First-principles data

GaSn in Pm-3m
functional: r2SCAN meta-GGA
Ga-4s N(E$_F$) per eV per Ga atom: 0.12
Ga-4p N(E$_F$) per eV per Ga atom: 0.33
Sn-5s N(E$_F$) per eV per Sn atom: 0.082
Sn-5p N(E$_F$) per eV per Sn atom: 0.42

CaScMg2Pd4 in R-3m
functional: r2SCAN meta-GGA
reflectance dip wavelength: 570 nm
reflectivity at the dip wavelength: 50 %

Sc$_2$InTe$_4$ in Cmcm
functional: r2SCAN+rVV10
mean atomic volume: 29.3 A^3/atom

InGaAs$_2$ in P3m1, superlattice with 2/2 periodicity
functional: HSE06 hybrid DFT
calculated E$_g$: 0.52 eV
experiment: Ga0.5In0.5As (alloy): band gap 0.8 eV (polycrystal, 100 K, direct, n = 5e16 to 2.5e18 cm-3, photoconductivity)

Ni$_{14}$ZnAl in Amm2
functional: r2SCAN with spin–orbit coupling
magnetic anisotropy energy density: 0.22 MJ/m³
magnetic hardness parameter κ: 0.94
theoretical maximum energy product: 62 kJ/m³
total spin magnetisation (μ₀M_spin): 0.56 T

RbK4Ag3F12 in Im-3, cubic
functional: HSE06 hybrid DFT
calculated E$_g$: 0.00 eV

La$_6$Mg$_{23}$Bi in Fm$\bar{3}$m
functional: r2SCAN meta-GGA
reflectance dip wavelength: 420 nm
reflectivity at the dip wavelength: 55 %

triclinic copper(II) tungstate in P$\bar{1}$
functional: r2SCAN meta-GGA
copper phonon band centre: 198 cm-1
tungsten phonon band centre: 193 cm-1
oxygen phonon band centre: 478 cm-1

Tl$_2$UOF$_5$ in I4mm
functional: r2SCAN+rVV10
distance to the convex hull: 103 meV/atom
cohesive energy of the solid: 4.88 eV/atom
crystallographic density D$_x$: 7.53 g/cm³
formation energy with SOC: -2.847 eV/atom

InAl5P2As4 in P3m1, -1.5% biaxial strain in the (0001) plane
functional: HSE06 hybrid DFT
calculated minimum direct band gap: 2.041 eV
median energy of optical transitions: 5.471 eV
energy relative to the unstrained structure: 5.950 meV/atom
mean in-plane normal stress in the tension-positive convention: -2.743 GPa

LuCoSn in Pnma
functional: r2SCAN meta-GGA
Lu-5d N(E$_F$) per eV per Lu atom: 0.55
Lu-4f N(E$_F$) per eV per Lu atom: 0.002
Co-3d N(E$_F$) per eV per Co atom: 0.82
Sn-5s N(E$_F$) per eV per Sn atom: 0.012
Sn-5p N(E$_F$) per eV per Sn atom: 0.20

YMn2Al5 in I4/mmm, tetragonal
functional: r2SCAN meta-GGA
zz component of the Y electric-field-gradient tensor in its principal axis system: 2.63 ×10²¹ V/m²
η$_Q$(Y): 0.00
zz component of the Mn electric-field-gradient tensor in its principal axis system: 1.71 ×10²¹ V/m²
η$_Q$(Mn): 0.00
Mn NQCC (absolute value): 13.6 MHz
Mn NQR frequency ν$_{NQR}$ (highest line): 4.09 MHz

Ca$_3$Si$_4$P$_6$ in P2$_1$/m
functional: r2SCAN with spin–orbit coupling
valence-band spin splitting: 0.00 meV
linear-in-k valence-band spin-splitting parameter: 0.00 eV Å
conduction band spin-splitting energy: 0.00 meV
linear spin-splitting coefficient of the conduction band: 0.00 eV Å

Li2Ta4O11 in R-3c, holes
functional: HSE06 with spin–orbit coupling
absolute Seebeck coefficient S(T = 300 K) at doping level N = 1e+18 cm⁻³: 570 μV K⁻¹
absolute Seebeck coefficient S(T = 300 K) at doping level N = 1e+19 cm⁻³: 374 μV K⁻¹
absolute Seebeck coefficient S(T = 300 K) at doping level N = 1e+20 cm⁻³: 201 μV K⁻¹
absolute Seebeck coefficient S(T = 300 K) at doping level N = 1e+21 cm⁻³: 94 μV K⁻¹

La$_3$Rh$_2$Ir in C2/m
functional: r2SCAN meta-GGA
La-5d N(E$_F$) per eV per La atom: 0.39
La-4f N(E$_F$) per eV per La atom: 0.032
Rh-4d N(E$_F$) per eV per Rh atom: 0.077
Ir-5d N(E$_F$) per eV per Ir atom: 0.077

BaIrO$_4$ in P$\bar{1}$
functional: r2SCAN meta-GGA
largest sphere-integrated spin magnetisation: 0.32 Bohr magnetons

LaGaF$_6$ in R$\bar{3}$
functional: r2SCAN meta-GGA
remark: doubtful
direction-averaged optical dielectric constant: 1.983
isotropically averaged refractive index n(λ → ∞): 1.408

La$_2$Ir$_2$AlGa$_2$ in Cm
functional: vdW-DF-cx
electronic density of states near the Fermi level (within about 0.4 eV): 0.602 states/eV per atom

Ca2CuZn3Ge4 in P-4m2
functional: r2SCAN meta-GGA
interband part of Im ε(ω) at a photon energy of 3 eV: 21
interband part of Im ε(ω) at a photon energy of 5 eV: 7.7

MnInCl6 in C2
functional: r2SCAN+U+rVV10
number of electrons in occupied 3d states per Mn atom: 5.1
mean energy of the filled manganese 3d states measured from the valence band edge: -3.93 eV
number of electrons in occupied 5s states per In atom: 0.8
mean energy of the filled indium 5s states measured from the valence band edge: -6.89 eV
number of electrons in occupied 5p states per In atom: 1.4
number of electrons in occupied 3p states per Cl atom: 5.4

Ba$_2$Te$_3$O$_8$ in C2/c
functional: r2SCAN+rVV10 and r2SCAN
α$_e$: 7.01
⟨ħω_LO⟩: 41 meV

KNbS$_6$ in Cc
functional: r2SCAN shifted to the HSE06 gap
calculated absorption onset relative to the band gap: 0.07 eV
energy at which direct absorption first reaches 10 per micrometre: 2.88 eV
direct optical absorption coefficient α at λ = 589 nm: 0.00 per μm
η$_{max}$ of an ideal 0.5 μm thick solar cell (direct transitions only): 8.8 %

Ag$_4$RhCu in I422, at the lattice parameters of Mg$_4$RhCu
functional: MS-B86bl
electronic density of states near the Fermi level (within about 0.2 eV): 0.473 states/eV per atom

AgIn$_4$I$_5$ in R$\bar{3}$m
functional: DFT (PBEsol)
c$_{13}$: 19.86 GPa
c$_{33}$: 28.93 GPa
c$_{44}$: 13.99 GPa
VRH Poisson's ratio: 0.383
speed of sound (longitudinal, polycrystalline): 2.311 km s⁻¹
aggregate shear-wave velocity V$_S$: 1.006 km s⁻¹

Cs$_3$Sr$_2$I$_2$Cl$_5$ in I4/mmm
functional: r2SCAN+rVV10
distance to the convex hull: 33 meV/atom
cohesive energy of the solid: 3.75 eV/atom
crystallographic density D$_x$: 3.50 g/cm³
formation energy with SOC: -2.434 eV/atom

chalcopyrite cadmium tin arsenide, (001)-plane biaxial strain: +3%
functional: r2SCAN meta-GGA
mean atomic volume: 29.0 A^3/atom

silver metagermanate in P2$_1$2$_1$2$_1$
functional: r2SCAN with spin–orbit coupling
remark: The undoped crystal's own electrons and holes change the coefficient by 10 μV/K or more up to 10¹⁹ per cm³ at 600 K and up to 10²⁰ at 900 K, and the second set's often at heavier doping and lower temperature too. Those values, of which some even have their sign reversed, hang on the gap, and on giving electrons and holes the same relaxation time. r2SCAN usually makes a gap too narrow. HSE06 gives these bands a gap of 1.29 eV
electrical conductivity per relaxation time σ/τ of the undoped material at 300 K: 0.00077 ×10¹⁸ per Ω m s
electrical conductivity per relaxation time σ/τ of the undoped material at 600 K: 0.13 ×10¹⁸ per Ω m s
electrical conductivity per relaxation time σ/τ of the undoped material at 900 K: 0.96 ×10¹⁸ per Ω m s

SbTeSe$_4$ in P2/m
functional: DFT (PBEsol)
average surface energy γ$_{avg}$ of the Wulff particle: 0.158 J/m²
percentage of total facet area from the dominant form in the equilibrium morphology: 65 %
flatness of the equilibrium crystal shape: 3.77
elongation of the Wulff polyhedron: 1.07
sphericity of the Wulff shape: 0.68
5 nm particle formation energy: -0.043 eV/atom

CaBi$_6$V$_4$O$_{20}$ in P$\bar{1}$
functional: r2SCAN meta-GGA
calculated minimum direct energy gap: 3.19 eV
calculated band gap including spin-orbit coupling: 2.94 eV

potassium ferrate(V) in Pnma
functional: r2SCAN+U
effective density of states in the valence band at 300 K: 1.2e+20 cm^-3
ΔE to next VB (same spin): 0.00 eV
absolute energy difference between the majority- and minority-spin VBMs: 1.19 eV

Y$_3$Ga$_2$Al in Pnma
functional: r2SCAN meta-GGA
number of electrons in occupied 4d states per Y atom: 2.0
barycentre of the filled part of the Y 4d band referenced to the Fermi energy: -1.47 eV
number of electrons in occupied 4s states per Ga atom: 1.1
barycentre of the filled part of the Ga 4s band referenced to the Fermi energy: -6.21 eV
number of electrons in occupied 4p states per Ga atom: 2.5
barycentre of the filled part of the Ga 4p band referenced to the Fermi energy: -1.72 eV

Sr6BiAlB6O18 in R-3, No. 148, neutral O monovacancy, 18f site at (0.03, 0.87, 0.16), O-rich conditions
functional: r2SCAN meta-GGA
unrelaxed formation energy E$_f$: 5.94 eV
ΔM$_{net}$: 0.0 Bohr magnetons